Compound  Space group  Functional  Formation energy [eV/atom]
ordered MgTe0.5Se0.5  R3m, rhombohedral  r2SCAN+rVV10  -1.21
Cd1 H5 K1 Rb2  I4/mcm, tetragonal  DFT-r2SCAN  -0.24